{"formula": "YPdPt2Si2", "sg": "P-3m1", "xc": "r2SCAN meta-GGA", "density of states at the Fermi energy including spin-orbit interaction [per eV per atom]": 0.27}